Within r2SCAN with HSE06 band edges, NbAl3 on top of AlGaN2(10-10) (remark: this method failed its lab check) is found to have an n-SBH of 1.73 eV and a p-SBH of 2.45 eV. Within r2SCAN+rVV10 with HSE06 band edges, Ca2N/GaS monolayer (remark: this method failed a lab check: a barrier's change between two contacts, against spectra) is found to have an n-SBH of 0.292 eV and a p-SBH of 2.98 eV. Co(0001) on ZnTiO3(10−14) (ilmenite structure) was studied in r2SCAN+rVV10 with HSE06 band edges, where its n-SBH equals 1.57 eV. Within r2SCAN+rVV10 with HSE06 band edges, Cu(111)/MoSi2N4 monolayer (remark: this method failed a lab check: a barrier's change between two contacts, against spectra) is found to have an n-SBH of 0.616 eV and a p-SBH of 1.76 eV. Within r2SCAN with HSE06 band edges, C49-TiSi2 on top of Si(110), with interfacial F (remark: this method failed its lab check) is found to have an n-SBH of 0.34 eV and a p-SBH of 0.78 eV. hexagonal close-packed Lu(10-10) on top of cubic ZrOS(100) was studied in r2SCAN+rVV10 with HSE06 band edges (remark: this method failed a lab check: a barrier's change between two metals on one substrate), where its n-SBH equals 0.46 eV and its p-SBH equals 3.02 eV. hexagonal AuSn(0001) on top of zircon-type CaCrO4(100) was studied in r2SCAN+rVV10 with HSE06 band edges (remark: this method failed a lab check: a barrier's change between two metals on one substrate), where its n-SBH equals 0.276 eV and its p-SBH equals 3.28 eV. Within r2SCAN+rVV10 with HSE06 band edges, hexagonal WB2(0001) on top of cubic C(100) (remark: this method failed a lab check: a barrier's change between two metals on one substrate) is found to have an n-SBH of 3.99 eV and a p-SBH of 1.31 eV. Sn(100) bonded to GaN(11−20) was studied in r2SCAN+rVV10 with HSE06 band edges, where its n-SBH equals 1.06 eV. Within r2SCAN+rVV10 with HSE06 band edges, TiN(001) bonded to CaTiO3(001) is found to have an n-SBH of 0.11 eV. Within r2SCAN with hybrid band edges, a-Ti0.8La0.2O1.38N0.35 on a 4H-SiC substrate (remark: a learned potential made the glass; this method failed a lab check: barrier for electrons) is found to have a CBO (Ti0.8La0.2O1.38N0.35 relative to 4H-SiC) of -0.778 eV. fcc Cu(110) on top of orthorhombic BaSiN2(010) was studied in r2SCAN+rVV10 with HSE06 band edges (remark: this method failed a lab check: a barrier's change between two metals on one substrate), where its n-SBH equals 3.66 eV and its p-SBH equals 0.477 eV. Within r2SCAN with HSE06 band edges, TiGe2 on top of GaAs(100) (remark: this method failed a lab check: a barrier's change between two contacts on one III–V crystal; this method failed a lab check: a barrier's change between two nitrides or other such compounds on Si or Ge) is found to have an n-SBH of 0.474 eV and a p-SBH of 0.751 eV. Within r2SCAN with HSE06 band edges, CoSi on top of Si(111), with interfacial Ba (remark: this method failed its lab check) is found to have an n-SBH of 0.46 eV and a p-SBH of 0.66 eV. Within r2SCAN+rVV10 with HSE06 band edges, W(110) bonded to Nb2O5(111) is found to have an n-SBH of 0.42 eV. Within r2SCAN+rVV10 with HSE06 band edges, P-31m Ta2N(0001) on P4/nmm CaHCl(001) (remark: this method failed a lab check: a barrier's change between two metals on one substrate) is found to have an n-SBH of 1.54 eV and a p-SBH of 3.38 eV. Co(0001) bonded to β-gallia-structured Ga2O3(100) was studied in r2SCAN+rVV10 with HSE06 band edges, where its n-SBH equals 0.62 eV. Within r2SCAN with HSE06 band edges, Rh3Se8 on top of ZnSe(001) (remark: this method failed its lab check) is found to have an n-SBH of 1.69 eV and a p-SBH of 0.60 eV. Within r2SCAN+rVV10 with HSE06 band edges, hexagonal TiB2(10-11) on top of bixbyite Tm2O3(110) (remark: this method failed a lab check: a barrier's change between two metals on one substrate; 4f levels left out) is found to have an n-SBH of 1.66 eV and a p-SBH of 3.98 eV. face-centered cubic Pt(100) on top of tetragonal AlInAs2(001) [zincblende (100)] was studied in r2SCAN+rVV10 with HSE06 band edges (remark: this method failed a lab check: a barrier's change between two metals on one substrate), where its n-SBH equals 0.531 eV and its p-SBH equals 0.867 eV. α-FeSi2 on top of 4H-SiC(0001) was studied in r2SCAN with HSE06 band edges (remark: this method failed its lab check), where its n-SBH equals 1.20 eV and its p-SBH equals 1.93 eV. Pnnm CuSe2(101) on P-3m1 Mg3Sb2(10-11) was studied in r2SCAN+rVV10 with HSE06 band edges (remark: this method failed a lab check: a barrier's change between two metals on one substrate), where its n-SBH equals 0.871 eV and its p-SBH equals -0.353 eV. Within r2SCAN with HSE06 band edges, HfRu on top of SiGe(100) (remark: this method failed its lab check) is found to have an n-SBH of 0.59 eV and a p-SBH of 0.44 eV. Within r2SCAN with hybrid band edges, a-La0.9Ca0.1O1.45 on a Si substrate (remark: a learned potential made the glass; this method failed its lab check) is found to have a CBO (La0.9Ca0.1O1.45 relative to Si) of 1.437 eV and a VBO (barrier for holes) of 2.209 eV.